r2SCAN meta-GGA gives Y₃Mg₃PdGa₂ (space group P6̄2m) a unit cell volume of 200.3 Å³, a number of formula units Z of 1 and a volume per atom of 22.26 Å³.
CHGNet 0.3.0 (machine-learned potential) gives MnFe₂F₈ (space group I4̄2m) (remark: not the ground state) a unit cell volume (22 atoms) of 262.3 Å³ and a volume per atom of 11.92 Å³.
DFT-LDA predicts that Sr₂ZrPbO₆ (space group P4/mmm) has a unit cell volume of 143.1 Å³ and a number of atoms in the cell of 10.
r2SCAN+rVV10 gives RbMgP (space group P4/nmm) a unit cell volume of 157.6 Å³ and a number of atoms in the cell of 6.
DFT (PBEsol) gives Zr3N (space group R-3c) a unit cell volume (hexagonal axes, Z = 6) of 423.8 Å³.
PET-OMat-S (machine-learned potential) gives V₆NiP (space group P3) a unit cell volume of 301.1 Å³, a number of formula units Z of 3 and a volume per atom of 12.55 Å³.
r2SCAN meta-GGA predicts that Na2TeO4 (space group Pbam) has a unit cell volume (Z = 2) of 174.0 Å³.
DFT (PBEsol) predicts that MgCu₂Se₂ (space group R3̄m) has a unit cell volume (hexagonal axes, Z = 3) of 264.7 Å³.
r2SCAN+U predicts that Sr2Ca2Mn3O9 (space group Imm2) has a unit cell volume (Z = 2) of 396.5 Å³.
r2SCAN meta-GGA gives Zn(SeCN)₂ (space group P2₁2₁2₁) a unit cell volume of 639.2 Å³ and a number of atoms in the cell of 28.
revPBE gives SbTeI (space group C2/m) (remark: it relaxed far from the starting structure) a unit cell volume of 644.4 Å³ and a number of formula units Z of 4.
AM05 predicts that BaSnS₃ (space group Pm3̄m) has a unit cell volume (Z = 1) of 129.3 Å³ and a volume per atom of 25.85 Å³.
DFT-LDA gives TiTaAl2 (space group Cmmm) a unit cell volume of 124.8 Å³, a number of formula units Z of 2 and a volume per atom of 15.60 Å³.
rigid-ion Morse (force field) predicts that Sc2O3 (space group Pbca) has a unit cell volume of 462.6 Å³ and a number of atoms in the cell of 40.
r2SCAN meta-GGA gives Zr₃TaGa₂ (space group P3̄m1) a unit cell volume of 114.5 Å³, a number of formula units Z of 1 and a volume per atom of 19.08 Å³.
r2SCAN meta-GGA predicts that Sr2MnWO6 (space group P21/c) has a unit cell volume (20 atoms) of 257.4 Å³.